Simulation summary

Q: What does PBEsol give for tetragonal CuGaCl₄ (I-4)?
A: The cell volume V is 299.5 Å³ and the number of atoms in the cell is 12.

Q: What does r²SCAN+U give for monoclinic Sr₈Cu₈BrF₃₁ (Cm)?
A: The unit cell volume is 1387 Å³ and the number of formula units Z is 2.

Task: estimate the BLYP result for tetragonal BaPtIn₃ (I4mm).
Answer: unit cell volume (10 atoms) 300.0 Å³

Task: estimate the MS-PBEl result for TiTaAl6 (P4/mmm).
Answer: unit cell volume 127.1 Å³, number of formula units Z 1 and volume per atom 15.88 Å³

Q: What does SCAN+rVV10 give for orthorhombic HfWPd₂Si₂ (Pmn2₁)?
A: The unit-cell volume is 176.8 Å³ and the number of atoms in the cell is 12.

Q: What does r2SCAN give for cubic CsAg (Pm-3m)?
A: The volume of the unit cell is 87.33 Å³ and the number of atoms in the cell is 2.

Q: What does r²SCAN+U give for tetragonal CoFeReO₆ (P4₂nm)?
A: The unit cell volume (Z = 2) is 192.2 Å³ and the volume per atom is 10.68 Å³.

Task: estimate the PBEsol result for Sr2TiPtO6 (Fm-3m).
Answer: cell volume V (40 atoms) 479.7 Å³

Task: estimate the PET-MAD-S 1.6 (machine-learned potential) result for orthorhombic CsTlClF₂ (Imm2).
Answer: volume of the unit cell (Z = 4) 519.8 Å³

Task: estimate the PBEsol result for KGaTe2 (I-42d).
Answer: unit cell volume (Z = 4) 561.3 Å³ and volume per atom 35.08 Å³

Task: estimate the PBEsol result for tetragonal YCuSb₂ (P4/nmm).
Answer: unit-cell volume 174.8 Å³ and number of atoms in the cell 8

Q: What does PBEsol give for monoclinic Mg₂Hg₄Se₅S (Cm)?
A: The volume of the conventional unit cell (24 atoms) is 654.1 Å³.

Task: estimate the r2SCAN result for triclinic Ga₅Si (P-1).
Answer: unit cell volume 937.0 Å³ and number of formula units Z 8

Q: What does r2SCAN give for tetragonal Cd₂ZnSeTe₂ (I-4m2)?
A: The unit cell volume is 369.6 Å³, the number of formula units Z is 2 and the volume per atom is 30.80 Å³.

Task: estimate the PBEsol result for tetragonal TaCo₃ (I4/mmm).
Answer: unit cell volume (Z = 4) 185.5 Å³ and volume per atom 11.59 Å³

Task: estimate the GAM result for tetragonal Au₂Sn₃Pb (P4₂/mcm).
Answer: unit cell volume 346.8 Å³ and number of atoms in the cell 12

Q: What does MACE-MPA-0 (machine-learned potential) give for tetragonal KLaHf₂O₆ (P4/mmm)?
A: The volume of the unit cell is 140.2 Å³, the number of formula units Z is 1 and the volume per atom is 14.02 Å³.

Task: estimate the PET-OMat-S (machine-learned potential) result for cubic BaPdIn (P2₁3).
Answer: unit cell volume 385.9 Å³, number of formula units Z 4 and volume per atom 32.16 Å³

Q: What does r²SCAN+U+rVV10 give for trigonal K₃Ag₂MnBr₉ (P-3m1)?
A: The cell volume V is 446.4 Å³, the number of formula units Z is 1 and the volume per atom is 29.76 Å³.

Q: What does RPBE give for NbNi3 (Pmmn)?
A: The unit cell volume is 101.4 Å³ and the number of atoms in the cell is 8.

Task: estimate the r²SCAN+rVV10 result for monoclinic C₇H₆N₄O₂ (P2₁/c).
Answer: unit cell volume (Z = 4) 679.4 Å³

Q: What does r2SCAN give for trigonal Rh₃Ge₂ (P-3m1)?
A: The unit-cell volume is 74.95 Å³, the number of formula units Z is 1 and the volume per atom is 14.99 Å³.

Q: What does HSE06 give for orthorhombic CaLaMg₄ (Immm)?
A: The volume of the conventional unit cell is 356.9 Å³, the number of formula units Z is 2 and the volume per atom is 29.74 Å³.

Q: What does HSE06 give for Pb7S3Se4 (C2/m)?
A: The conventional cell volume (Z = 2) is 788.5 Å³ and the volume per atom is 28.16 Å³.

Q: What does r2SCAN give for Nb3Si (I-4)?
A: The cell volume V (Z = 8) is 545.3 Å³.

Q: What does r2SCAN give for CaAl2Si2-type BaMg₂As₂?
A: The cell volume (5 atoms) is 135.6 Å³.

Q: What does PBEsol give for SrGeP2O8 (C2/m)?
A: The unit cell volume is 293.0 Å³ and the number of formula units Z is 2.

Task: estimate the SevenNet-l3i5 (machine-learned potential) result for L12 TiZn3 (Pm-3m).
Answer: unit cell volume 60.49 Å³ and number of atoms in the cell 4

Task: estimate the PBEsol result for tetragonal Pd₂AuIn (P4/mmm).
Answer: conventional cell volume (Z = 1) 64.95 Å³ and volume per atom 16.24 Å³

Task: estimate the PBE result for cubic Na₃AgBr₄ (Pm-3m).
Answer: volume of the unit cell (8 atoms) 212.8 Å³ and volume per atom 26.60 Å³

Task: estimate the LDA result for rhombohedral Cd₂NH (R-3m).
Answer: unit cell volume (hexagonal axes, Z = 3) 151.9 Å³

Q: What does HSE06 give for pyrophanite (MnTiO3) (R-3)?
A: The unit cell volume (hexagonal axes, 30 atoms) is 324.6 Å³.